Calculated properties

LiYbPb (P-6m2) | MACE-MPA-0 (machine-learned potential) | volume of the unit cell: 237.0 Å³ | number of formula units Z: 3
Ni4InSn2Sb (I4/mmm) | hybrid DFT (HSE06) | volume of the conventional unit cell: 282.3 Å³ | number of formula units Z: 2
Hf3Zr3O2 (C2) | SevenNet-l3i5 (machine-learned potential) | cell volume: 286.8 Å³ | number of formula units Z: 2
Mg2SeI2 (R-3m) | r2SCAN+D3(BJ) | volume of the unit cell (hexagonal axes): 419.6 Å³ | number of atoms in the cell: 15